First-principles data

DFT (r2SCAN) predicts that SrCoGe2 (space group Cmcm) has a volumetric mass density of 6.15 g cm⁻³.

r2SCAN+rVV10 predicts that NiAuZn (space group P4mm) has a volumetric mass density of 13.20 g cm⁻³, a formation energy with respect to competing phases of 41 meV per atom, a cohesive energy E$_c$ of 3.61 eV atom⁻¹ and a DOS at the Fermi level of 0.37 per eV per atom.

DFT (PBEsol) predicts that Gd$_3$ZnO (space group #166) has a volumetric mass density of 8.797 g cm⁻³, a mean nearest-neighbour distance of 2.548 Å, a length of lattice vector a of 6.646 Å, a unit-cell edge length c of 8.189 Å and a mean distance between the zinc site and the 12 closest atoms of 3.330 Å.

DFT (r2SCAN) predicts that AgMgS$_2$O$_6$ (space group #12) has a volumetric mass density of 3.648 g cm⁻³, a mean nearest-neighbour distance of 1.641 Å, a length of lattice vector a of 7.646 Å, a length of lattice vector b of 5.293 Å, a unit-cell edge length c of 6.864 Å and a lattice angle β of the conventional cell of 106.7 degrees.